## Au₂Bi₂In₂Pt (space group C2/m, No. 12)
r2SCAN+rVV10 results
K0: 88 GPa

## Gd₂O₅Sr₂ (space group Pbam, No. 55)
r2SCAN results
formation energy with respect to competing phases: 35 meV atom⁻¹

## CsMg₄P₃ (space group P4/mmm, No. 123)
r2SCAN+rVV10 results
total magnetic moment per atom: 0.00 Bohr magnetons per atom

## orthorhombic LaGaO₃(100) grown on cubic ZnSe(110)
r2SCAN+rVV10 results
separation work: 1.28 J/m^2
shortest nearest-neighbour distance across the interface: 1.99 Å
interfacial dipole: -1.55 eV